Compound & Symmetry & Case & Functional & Adsorption energy of whole H2O in r2SCAN [eV] \\
\hline
ZrMnGe & Pnma & (101) surface & r²SCAN & -1.01 \\
Sc3NiGe2 & No. 62 & (010) slab & r²SCAN & -1.27 \\
Ti8Ga4CN3 & No. 164 & (10-10) slab & r²SCAN & -0.88 \\
Mg2Ru5B4 & No. 55 & (100) slab & r²SCAN & -0.90 \\